Task: estimate the r²SCAN+rVV10 with HSE06 band edges result for N on the O site in SbPO₄ (antimony orthophosphate) (space group P2₁/m, monoclinic) (site 2e at 0.83 0.25 0.33).
Answer: transition level below conduction band (+1/0) 5.46 eV, transition level above valence band (0/-1) 1.48 eV and transition level below conduction band (0/-1) 3.98 eV